Simulation summary

With DFT-r2SCAN, we obtain for Li2Cu7Zn3 in No. 69 a r2SCAN-calculated λ × mean-squared phonon energy of 117 meV² and a logarithmic moment ω_log of the Eliashberg spectral function at the r2SCAN level of 16.7 meV.